First-principles data

Crystal & Space group & Case & Method & Remark & Result \\
\hline
TmNi4B & P6/mmm & - & r2SCAN & - & DOS(EF) 0.38 per eV per atom \\
In₂Cr₂TiS₆ & C2/m & - & r2SCAN & - & out-of-plane hole effective mass (⊥ ab) 0.17 m₀; hole effective mass along [100] 1.1 m₀; hole effective mass along the b axis 1.3 m₀ \\
Pd6InO8 & Fm-3m & - & r2SCAN & - & O 2p electron count per atom (filled states) 4.9; occupied O 2p band center relative to the Fermi level -4.20 eV \\
W₃MoSe₄S₄ & P-6m2 & at 600 K & r²SCAN+rVV10 & - & lattice thermal conductivity (κl) along [100] 46 W/m·K; κph ∥ b 46 W/m·K; phonon thermal conductivity parallel to c 0.57 W/m·K \\
La3As2S & Immm & - & r²SCAN+rVV10 & - & mean atomic volume 28.0 A^3/atom \\
GdPoI & Pmmn & - & r²SCAN+rVV10 & - & electron effective mass along the b axis 0.96 m₀; a-axis electron effective mass 1.4 m₀; electron effective mass along [001] 2.1 m₀ \\
CaRhIrAs2 & I-4m2 & - & r2SCAN & elastically unstable & mass density 8.57 g/cm3 \\
inverse spinel Zn2SnO4 & Imma & - & r²SCAN+rVV10 & - & mean atomic volume 11.5 A^3/atom \\
TiNiPdIn & F-43m & - & r2SCAN & metallic, and in good metals electrons carry most of the heat & Pugh ratio (K/G) 4.51; speed of longitudinal sound waves 4.81 km/s; transverse elastic wave velocity vt 1.99 km/s; average elastic wave velocity vm 2.25 km/s; Debye temperature 270 K; minimum lattice thermal conductivity κ_min 0.79 W/m·K \\
NaP & P212121 & interstitial H & r²SCAN with HSE06 band edges & - & transition level (+/-) above Ev 1.02 eV; transition level (+/-) below Ec 0.53 eV \\
CdZn₄S₂Te₃ & R3m & - & SCAN0 & - & calculated min. direct gap 2.186 eV \\
Mg₅HgBr₁₂ & C2/m & - & r²SCAN+rVV10 & - & mean atoms-in-molecules (AIM) charge on Mg 1.71 e; mean atoms-in-molecules (AIM) charge on Hg 0.76 e; mean atoms-in-molecules (AIM) charge on Br -0.78 e \\
wurtzite gallium nitride & - & calcium–scandium complex (CaGa–ScGa) & HSE06 & - & total magnetization for charge state q = +1 2 μB; total magnetization for charge state q = 0 1 μB; total magnetization for charge state q = -1 0 μB \\
Zn2HfSnO6 & R3 & 1 + 1 superlattice & optB88-vdW & doubtful & mh* (harmonic average over directions) 5.198 m₀ \\
Ba₂MgAu₃As₄ & P-4m2 & - & r2SCAN & - & ρλ along the worst axis 341 ×10⁻¹⁶ Ω m² \\
C20H18Cr & P21/c & - & r²SCAN+rVV10 & - & electron effective mass 50.00 m₀ \\
Pd₃Cu₂Ge & Cmmm & - & PBEsol & - & near-Fermi-level density of states (DOS, window half-width ≈ 0.2 eV) 0.280 states/eV per atom; G_Hill 59.28 GPa; modulus of elasticity (Hill average) 160.4 GPa; νH 0.353; polycrystalline longitudinal elastic wave velocity vl 4.942 km/s; aggregate shear-wave velocity VS 2.355 km/s \\
PaC & Fm-3m & - & r2SCAN & - & shear modulus μ 84.8 GPa; modulus of elasticity 220 GPa; ν 0.30; mass density 12.3 g/cm3; modulus of hydrostatic compression 180 GPa; universal elastic anisotropy index 0.07 \\
Ba₉Sc₂Si₆O₂₄ & R-3 & - & r2SCAN & - & second-order elastic constant C15 -5.7 GPa \\
CaZr₂Pd₉ & P4/mmm & - & r2SCAN & - & zz component of the Ca electric-field-gradient tensor in its principal axis system 0.38 ×10²¹ V/m²; Ca-site field-gradient asymmetry parameter 0.00; modulus of the calcium nuclear quadrupole coupling e²Qq/h 0.378 MHz; Ca NQR frequency ν_NQR (highest line) 0.081 MHz \\
Ti₂Rh₉Pd & P4/mmm & - & r2SCAN & - & mean atomic volume 14.0 A^3/atom \\
HfAg5 & C2/m & - & r2SCAN & - & optical absorption per unit volume of a small spherical particle in water between 400 and 700 nm 18 μm²/μm³; optical absorption per unit volume of a small spherical particle in water between 700 and 1350 nm 6.3 μm²/μm³ \\
tetragonal yttrium oxyfluoride & P4/nmm & (101) facet, top layer OF, then Y, from the bulk band edges & HSE06 & - & surface ionization energy 7.14 eV \\
HfTaO4 & I41md & - & PET-OMat-S (machine-learned potential) & - & mean atomic volume 12.4 A^3/atom \\
Co₂FeO₄ (iron cobaltite) & Imma & - & HSE06 & - & calculated smallest direct gap 2.56 eV \\
Rb₂ZrCl₆ (rubidium hexachlorozirconate) & R-3 & +2.4% biaxial strain in the (11-20) plane & r²SCAN+D3(BJ)-ATM & - & elastic strain energy 3.119 meV atom⁻¹; average in-plane stress (σxx + σyy)/2 (tensile > 0) 0.684 GPa \\
Nb₂CuCS₂ & P3m1 & - & HSE06 & - & frequency of the lowest Γ-point optical mode (negative values denote imaginary frequencies) 88.80 cm⁻¹ \\
C₃H₅NO₂SZn & P2₁2₁2₁ & - & r²SCAN+rVV10 & - & zz component of the N electric-field-gradient tensor in its principal axis system -5.78 ×10²¹ V/m²; N-site field-gradient asymmetry parameter 0.41; modulus of the nitrogen nuclear quadrupole coupling e²Qq/h 2.86 MHz; N NQR frequency ν_NQR (highest line) 2.44 MHz; zz component of the Zn electric-field-gradient tensor in its principal axis system 5.52 ×10²¹ V/m²; Zn-site field-gradient asymmetry parameter 0.65 \\
Y₆Ru₂Ag & Immm & - & r2SCAN & - & mean atoms-in-molecules (AIM) charge on Y 1.17 e; mean atoms-in-molecules (AIM) charge on Ru -2.46 e; mean atoms-in-molecules (AIM) charge on Ag -2.08 e \\
Na₂RaFeV₂O₈ & C2/m & - & r²SCAN+U & - & energy above the convex hull 0.0 meV atom⁻¹; mass density 4.70 g/cm3; spin-orbit-corrected formation energy per atom -2.449 eV atom⁻¹ \\
HfTiAsSb & P3m1 & P3m1 order with 38% unlike pairs & PET-OMAD-S (machine-learned potential) & - & bulk elastic modulus 112 GPa \\
Se in place of Si at the interface of Y3Si5(0001) on Si(111) & - & 1.3×10¹⁴ per cm² & HSE06 & a lone dopant may differ; an idealized interface; the same calculation in r2SCAN failed its lab check & segregation energy relative to bulk silicon -1.77 eV; interfacial segregation energy relative to bulk Y₃Si₅ 0.95 eV; ΔE for impurity transfer (bulk Si → bulk Y₃Si₅) -2.73 eV; change in the conduction-band Schottky barrier with dopant segregation (doped − undoped) -0.05 eV \\